Calculated properties

Ba₂Ag₄Sn₃Ge (Amm2)
functional: r2SCAN meta-GGA
unit-cell volume: 519.7 Å³
number of atoms in the cell: 20